[r2SCAN+rVV10] Cd2Sn2AsP3 (C2), at 600 K: heat-carrier mean free path (median) = 140 nm, median group velocity v_g of the heat carriers = 2.4 km/s, median phonon lifetime (heat-carrying modes) = 49 ps
[r2SCAN] Ta3V4Sn (P4/mmm, no. 123): average Bader volume per Ta atom = 18.9 Å3, average Bader volume per V atom = 12.8 Å3, average Bader volume per Sn atom = 22.1 Å3